r2SCAN+rVV10 gives In3SCl7 (space group P3m1) an electron DOS mass m_de of 0.42 m_0, an effective density of states at the conduction band edge at room temperature of 6.8e+18 cm⁻³, an energy offset of the second conduction band from the first of 0.36 eV, an effective mass of a hole (m*_h) of 6.7 m_0, a m_dh* of 11 m_0 and a N_v at room temperature of 8.6e+20 cm⁻³.
PBEsol predicts that AlSiCN (space group P3m1) (under biaxial strain of -1.5% in the (11-20) plane) has an E_strain of 7.028 meV/atom and a mean biaxial stress (tension positive) of -7.163 GPa.
r²SCAN gives PtZnGa (space group P42/mmc) a DOS at the Fermi level (SOC included) of 0.37 per eV per atom.
r²SCAN gives Cr2MnRu (space group Pmmm) a n(Cr 3d) per atom summed over filled states of 5.0, a band center ε_3d − E_F of occupied Cr states of -2.45 eV, a n(Mn 3d) per atom summed over filled states of 5.6, a band center ε_3d − E_F of occupied Mn states of -2.96 eV, a n(Ru 4d) per atom summed over filled states of 7.5 and a band center ε_4d − E_F of occupied Ru states of -2.68 eV.
r2SCAN+U gives Fr2PuO2Cl4 (space group C2/m) a site-projected magnetic moment of Pu of 1.64 μ_B and a site-projected magnetic moment of O of -0.11 μ_B.
r²SCAN predicts that Sr2ScRh4Sb3 (space group P-4m2) has an unsigned quadrupole coupling constant (QCC) of Sc of 15.5 MHz and a Sc NQR frequency ν_NQR (highest line) of 3.32 MHz.
r²SCAN gives a LaVOSe2(010) slab (space group C2/m) (7.8 Å thick film) a CBM depth below vacuum of 3.89 eV.
r²SCAN predicts that L12 Mn3Ir (space group Pm-3m) (at 600 K) (remark: These force constants put the top of the spectrum at 283 cm⁻¹, where frozen waves give 303, so the fit is doubtful) has a median mean free path of heat-carrying phonons of 7.6 nm, a κ-weighted median phonon speed of 2.3 km s⁻¹ and a median relaxation time of heat-carrying phonons of 3.5 ps.